the Bethe-Salpeter equation (on r2SCAN's bands, from HSE06's gap) predicts that SnBrF (No. 62) (gap: HSE06) has a first bright exciton energy (based on the HSE06 gap) of 3.41 eV.

the Bethe-Salpeter equation (on r2SCAN's bands, from HSE06's gap) gives Ag2TiBr6 (No. 148) (gap: HSE06) a first bright exciton energy (based on the HSE06 gap) of 1.66 eV.

the Bethe-Salpeter equation (on r2SCAN's bands, from HSE06's gap) predicts that Mg2ScTaO6 (No. 146) (gap: HSE06) has a first bright exciton energy (based on the HSE06 gap) of 5.03 eV.